At the r2SCAN with HSE06 band edges level, Ca-site Eu (Eu_Ca) in Ca3AsN in Pnma (site 4c at 0.01 0.25 0.04, in the growth that favours it most) shows a formation energy with the Fermi level at midgap of 0.14 eV.

According to HSE06, Si-site Ni (Ni_Si) in orthorhombic Ba2SiO4 has a (3−/2−) thermodynamic transition level above the valence band edge of 5.30 eV and a (3−/2−) thermodynamic transition level below the conduction band edge of 1.12 eV.